MnRuSi2 in P4/mmm | r²SCAN | states at the Fermi level per eV per atom of its element (Mn 3d) 0.98 | states at the Fermi level per eV per atom of its element (Ru 4d) 0.33 | states at the Fermi level per eV per atom of its element (Si 3p) 0.083
Sn2NbS6, ultrathin sheet | PBEsol | lowest optical phonon at the zone centre (negative if imaginary) -40.28 cm⁻¹
La3CuSnSe7 in P63 | r2SCAN, from the elastic constants | longitudinal sound speed of a polycrystal 3.74 km/s | shear sound speed of a polycrystal 2.03 km/s | Debye temperature from the elastic constants 224 K
Pu4BiSb3 in Pm-3m | HSE06 | density of states within about 0.2 eV of the Fermi level 0.488 states/eV per atom | spin polarisation near the Fermi level 86.87 % | largest spin moment on one atom 5.094 μB
Sc2NiGeSi in C2/m | r²SCAN | mean Bader basin volume (Sc) 11.4 Å³ | mean Bader basin volume (Ni) 15.7 Å³ | mean Bader basin volume (Ge) 25.8 Å³ | mean Bader basin volume (Si) 17.9 Å³
SrSn3Te4 in P4/mmm | HSE06+SOC | undoped Seebeck coefficient (a, 300 K) 166 μV/K | undoped Seebeck coefficient (a, 600 K) 171 μV/K | undoped Seebeck coefficient (a, 900 K) 139 μV/K | undoped Seebeck coefficient (c, 300 K) 38 μV/K | undoped Seebeck coefficient (c, 600 K) -113 μV/K | undoped Seebeck coefficient (c, 900 K) -163 μV/K
V3MnRu4 in R-3m | r²SCAN | volume 13.4 Å³ per atom
CrAsSe3 in Pnma | r2SCAN+rVV10 | electron density of states mass 0.33 m_e | effective density of conduction states at 300 K 4.7e+18 per cm³ | distance to the next conduction band of its spin 0.14 eV | distance to the conduction bottom of the other spin 0.15 eV | hole mass 1.1 m_e | hole density of states mass 0.87 m_e
Ru4Pt in P63/mmc | HSE06 | bulk modulus 338 GPa
TiNb3C2P2 in P3m1 | r²SCAN | bulk modulus 224 GPa
MnNi2Ge3 in Cmmm | r²SCAN | mean spins with what they induce (Mn) 2.61 μB
AlSiP3 in Pnma | r²SCAN (remark: the crystal is unstable) | energy given off on taking up O2 9.12 eV per molecule
Y7ScO12 in C2/c | r2SCAN0 | static dielectric constant 12.2
Cs2TlNi2F7 in I4/mmm | r2SCAN+U | net magnetic moment 0.00 μB per atom
FeTaO4 in P2/c | r2SCAN+U | volume 10.9 Å³ per atom
WP2O7 in P21 | r2SCAN+U | formation energy -2.33 eV per atom